According to DFT-HSE06, barium manganese oxide (BaMn$_3$O$_6$) (C2/m, monoclinic) has a calculated gap of one spin of 3.33 eV. According to DFT-HSE06, cesium potassium tantalum telluride (CsK$_2$TaTe$_4$) (Pnma, orthorhombic) has a calculated least direct gap of 2.10 eV. At the DFT-r2SCAN level, magnesium ruthenium hydride (Mg$_2$RuH$_6$) (Fm$\bar{3}$m, cubic) shows a distance to the next valence band of 0.00 eV. According to DFT-r2SCAN, intermetallic Ta$_2$Ni$_2$Au (P4/mbm, tetragonal) has a nearest neighbours (Ni–Ni) of 2.41 Å, a nearest neighbours (Ta–Ni) of 2.52 Å and a nearest neighbours (Ni–Au) of 2.66 Å. At the r2SCAN+rVV10 level, Ba2CaSnS4 (P2/m) shows a field gradient Vzz (Ca) of 0.72 ×10²¹ V/m², a field gradient's asymmetry (Ca) of 0.02, a quadrupole coupling size (Ca) of 0.713 MHz, a highest NQR line (Ca) of 0.153 MHz, a field gradient Vzz (Sn) of 0.30 ×10²¹ V/m² and a field gradient's asymmetry (Sn) of 0.59. At the DFT-PBEsol level, SrCaNI (P6$_3$mc, hexagonal) shows an electron effective mass of 0.64 m_e. At the DFT-r2SCAN level, intermetallic HfTaNb$_3$ (Cmcm, orthorhombic) shows a field gradient Vzz (Hf) of 3.67 ×10²¹ V/m², a field gradient's asymmetry (Hf) of 0.66, a quadrupole coupling size (Hf) of 299 MHz, a highest NQR line (Hf) of 61.1 MHz, a field gradient Vzz (Ta) of -1.39 ×10²¹ V/m² and a field gradient's asymmetry (Ta) of 0.82. According to r2SCAN+rVV10, copper tin telluride (CuSn$_{15}$Te$_{16}$) (R3m, rhombohedral) has a density of 6.40 g/cm³, an energy above competing phases of 16 meV/atom, a cohesive energy of 3.26 eV/atom and a states at Fermi level of 0.24 per eV per atom. At the r2SCAN + SOC level, CB electrons in sulphotsumoite (Bi$_3$Te$_2$S) (remark: The undoped crystal's own electrons and holes change the coefficient by 10 μV/K or more up to 10²⁰ per cm³ at 300 K, up to 10²⁰ at 600 K and up to 10²¹ at 900 K, and the second set's often at heavier doping and lower temperature too. Those values, of which some even have their sign reversed, hang on the gap, and on giving electrons and holes the same relaxation time. r2SCAN usually makes a gap too narrow. HSE06 gives these bands a gap of 0.04 eV) shows a Seebeck coefficient at 300 K (doping 1e+18 per cm³) of 80 μV/K and a Seebeck coefficient at 300 K (doping 1e+20 per cm³) of -142 μV/K. According to DFT-r2SCAN, indium niobium sulfide (InNbS$_2$) (P$\bar{6}$m2, hexagonal) has a mean interband ε2 from 800 to 2500 nm of 18. According to r2SCAN+rVV10 and r2SCAN, PdSiS$_3$ (C2/m, monoclinic) has an electron Frohlich coupling of 0.235, an electron polaron binding of 13 meV, an electron polaron mass of 0.61 m_e, a hole Frohlich coupling of 0.389, a hole polaron binding of 22 meV and a hole polaron mass of 1.9 m_e. According to DFT-r2SCAN, intermetallic Y$_3$RuRh (P2$_1$/c, monoclinic) has a calculated band gap of 0.0 eV. At the DFT-r2SCAN level, strontium americium tantalum oxide (Sr$_2$AmTaO$_6$) (P2$_1$/c, monoclinic) shows a mean Bader charge (Sr) of 1.61 e, a mean Bader charge (Am) of 2.05 e, a mean Bader charge (Ta) of 2.99 e and a mean Bader charge (O) of -1.38 e. At the DFT-HSE06 level, Ba$_3$Sr$_3$As$_2$P$_4$ (P$\bar{6}$2m, hexagonal) shows a calculated least direct gap of 1.61 eV and a calculated band gap with spin-orbit coupling of 1.01 eV. According to DFT-r2SCAN, intermetallic La$_{12}$Co$_6$Bi (Im$\bar{3}$, cubic) has a states at the Fermi level per eV per atom of its element (La 5d) of 0.57, a states at the Fermi level per eV per atom of its element (La 4f) of 0.054, a states at the Fermi level per eV per atom of its element (Co 3d) of 0.39, a states at the Fermi level per eV per atom of its element (Bi 6s) of 0.026 and a states at the Fermi level per eV per atom of its element (Bi 6p) of 0.14. At the DFT-r2SCAN level, Y4Pd2In5 (P2/m) shows an interband ε2 (3 eV) of 12 and an interband ε2 (5 eV) of 6.7. According to DFT-r2SCAN, Nb2F5 (Im-3m) has an effective density of valence states at 300 K of 5.2e+20 per cm³, a distance to the next valence band of its spin of 1.10 eV and a distance to the valence top of the other spin of 1.10 eV. According to r2SCAN+rVV10, CaYRh (I4mm) has a field gradient Vzz (Ca) of -1.39 ×10²¹ V/m², a field gradient's asymmetry (Ca) of 0.00, a quadrupole coupling size (Ca) of 1.38 MHz, a highest NQR line (Ca) of 0.295 MHz and a field gradient's asymmetry (Rh) of 0.00. At the DFT-r2SCAN level, Tl$_3$AsO$_4$ (P6$_3$, hexagonal) (300 K) shows a median free path (heat carriers) of 12 nm, a median speed (heat carriers) of 1.1 km/s and a median lifetime (heat carriers) of 12 ps. According to DFT-r2SCAN, Ba3Cu2P4 (C2/m) (on the lattice of Ba3Ag2P4) has a density of states within about 0.2 eV of the Fermi level of 0.117 states/eV per atom. At the DFT-r2SCAN level, TaAs (I41md) shows a thermal pressure at 300 K (a) of 3.6 MPa/K, a thermal pressure at 300 K (b) of 3.6 MPa/K and a thermal pressure at 300 K (c) of 3.0 MPa/K. At the DFT-r2SCAN level, Er$_2$(SeO$_3$)$_3$ (P$\bar{1}$, triclinic) shows an isochoric specific heat at 298 K of 0.374 J/(g K). At the DFT-r2SCAN level, barium calcium zinc oxide (BaCaZnO$_3$) (Cmcm, orthorhombic) shows an energy above hull of 86 meV/atom, a cohesive energy of 4.85 eV/atom and a density of 5.11 g/cm³. According to r2SCAN+rVV10, lithium rhenium bromide (LiReBr$_6$) (C2/m, monoclinic) has a calculated whole band gap of the insulating spin of 1.45 eV.